DFT results

* Ti2RhIrAs2 (space group Pm), N substitutional on As (N_As), Wyckoff 1b, (x, y, z) = (0.12, 0.5, 0.88): r2SCAN with HSE06 band edges zero phonon line (hole capture at charge -1) 0.93 eV, relaxation energy (hole capture at charge -1) 0.43 eV, mean phonon energy (hole capture at charge -1) 15 meV, lower bound on the Huang Rhys factor (hole capture at charge -1) 28.4, classical barrier to nonradiative capture (hole capture at charge -1) 0.14 eV, emission peak if radiative (hole capture at charge -1) 0.50 eV